Calculated properties

formula & space group & method & remark & energy of mixing from Al2GaP3 and Al2GaN3 in the Immm structure [meV/atom] \\
\hline
monoclinic Al$_{2}$GaPN$_{2}$ & C2 & HSE06 hybrid DFT & doubtful: it includes the strain energy of another functional's geometry & 327.3 \\